formula	symmetry	functional	remark	total spin moment per formula unit [μB]
FeZnSn$_8$	C222	PBE	another spin order may be lower	0.77
DyMoB$_4$	Pbam	r2SCAN+rVV10	4f moments left out	0.00